Formula	Symmetry	Theory	Calculated absorption onset relative to the band gap [eV]	Direct absorption onset at α = 10 μm⁻¹ [eV]	Direct absorption coefficient at 589 nm [per μm]	Limiting efficiency of a 0.5-micrometre-thick solar cell based on the direct absorption spectrum [%]
stannite CdCu2GeTe4	-	r²SCAN+rVV10 shifted to the HSE06 gap	0.08	1.49	31	21.1
Rb2BePo2	Ibam	r²SCAN+rVV10 shifted to the HSE06 gap	0.15	3.18	0.00	12.5